Q: What does r²SCAN give for Ru2OsIr (space group Pmm2)?
A: The unit cell volume is 55.16 Å³, the number of formula units Z is 1 and the volume per atom is 13.79 Å³.

Q: What does MACE-MPA-0 (machine-learned potential) give for ZnHgSeTe (space group P3m1)?
A: The unit cell volume (4 atoms) is 121.1 Å³ and the volume per atom is 30.27 Å³.

Q: What does PBEsol give for ScAlN2 (space group P3m1)?
A: The unit cell volume is 49.06 Å³ and the number of formula units Z is 1.

Q: What does PBEsol give for Mn2Fe3Ni7 (space group Fmmm)?
A: The unit cell volume (48 atoms) is 521.1 Å³.

Q: What does PBE give for PbCdS2 (space group R3m)?
A: The unit cell volume (hexagonal axes, 24 atoms) is 734.1 Å³ and the volume per atom is 30.59 Å³.

Task: estimate the r²SCAN result for Cu5Cr2O10 (space group P-1).
Answer: unit cell volume (17 atoms) 204.2 Å³

Q: What does r²SCAN give for EuPt4B (space group P6/mmm)?
A: The unit cell volume is 197.9 Å³ and the number of atoms in the cell is 12.

Q: What does PET-MAD-S 1.6 (machine-learned potential) give for Hf3Nb5C8 (space group Amm2)?
A: The unit cell volume is 371.7 Å³ and the number of atoms in the cell is 32.

Q: What does r²SCAN give for Ag3RuF6 (space group P21/c)?
A: The unit cell volume (20 atoms) is 282.8 Å³.

Q: What does PBE+D3 give for Ga3Al2P2Sb3 (space group Imm2)?
A: The unit cell volume is 515.3 Å³, the number of formula units Z is 2 and the volume per atom is 25.76 Å³.

Q: What does r²SCAN+rVV10 give for NaTa2In (space group P4/nmm)?
A: The unit cell volume (Z = 2) is 176.5 Å³.

Q: What does r²SCAN give for triclinic CaSi2O5?
A: The unit cell volume (32 atoms) is 330.2 Å³ and the volume per atom is 10.32 Å³.

Q: What does r²SCAN give for Ca2InSi2 (space group Cmmm)?
A: The unit cell volume is 239.8 Å³ and the number of atoms in the cell is 10.

Q: What does PBEsol give for K5NaSe3 (space group P-62m)?
A: The unit cell volume is 320.0 Å³ and the number of formula units Z is 1.

Q: What does r²SCAN give for MgMnPt (space group P4/nmm)?
A: The unit cell volume is 96.30 Å³ and the number of atoms in the cell is 6.

Q: What does LAK give for Au (gold) (space group Im-3m)?
A: The unit cell volume (2 atoms) is 38.68 Å³.

Task: estimate the r²SCAN result for Cs3LiPb4 (space group Pmmn).
Answer: unit cell volume (16 atoms) 747.5 Å³

Task: estimate the RPBE result for marcasite-type ruthenium diantimonide.
Answer: unit cell volume 133.6 Å³, number of atoms in the cell 6 and volume per atom 22.26 Å³

Q: What does r²SCAN give for Ta3GaC2 (space group P6_3/mmc)?
A: The unit cell volume is 157.2 Å³ and the number of formula units Z is 2.

Task: estimate the r²SCAN result for Zr6ZnN (space group P-1).
Answer: unit cell volume (8 atoms) 157.9 Å³

Q: What does r²SCAN give for Rb2GeS3 (space group C2/m)?
A: The unit cell volume is 745.2 Å³ and the number of formula units Z is 4.

Q: What does HSE06 give for CsVTe2 (space group C2/c)?
A: The unit cell volume is 682.2 Å³ and the number of atoms in the cell is 16.

Task: estimate the MACE-MPA-0 (machine-learned potential) result for La2Sc4P2S (space group Cm).
Answer: unit cell volume 415.7 Å³ and number of atoms in the cell 18

Q: What does PBEsol give for Al5Bi3Se3 (space group Pmm2)?
A: The unit cell volume (11 atoms) is 326.8 Å³ and the volume per atom is 29.71 Å³.

Q: What does HSE06 give for Ta2Ru3 (space group Fmmm)?
A: The unit cell volume (Z = 4) is 310.2 Å³ and the volume per atom is 15.51 Å³.

Q: What does r²SCAN+rVV10 give for K2AgNbS4 (space group Fddd)?
A: The unit cell volume is 1724 Å³ and the number of formula units Z is 8.

Q: What does HSE06 give for Sr2LaFeO6 (space group Fm-3m) (remark: not the ground state)?
A: The unit cell volume (Z = 4) is 561.5 Å³ and the volume per atom is 14.04 Å³.

Task: estimate the r²SCAN result for CdHg2SnTe4 (space group I-4).
Answer: unit cell volume (16 atoms) 609.5 Å³ and volume per atom 38.09 Å³

Task: estimate the r²SCAN+rVV10 result for bcc vanadium metal.
Answer: unit cell volume (2 atoms) 26.32 Å³

Q: What does r²SCAN give for AgPdTe2 (space group Pmma)?
A: The unit cell volume is 187.9 Å³ and the number of atoms in the cell is 8.

Q: What does PET-OMat-S (machine-learned potential) give for Al2SbAs (space group P-4m2)?
A: The unit cell volume is 107.1 Å³ and the number of formula units Z is 1.

Q: What does r²SCAN+rVV10 give for LuOCl (space group P4/nmm)?
A: The unit cell volume is 94.80 Å³ and the number of atoms in the cell is 6.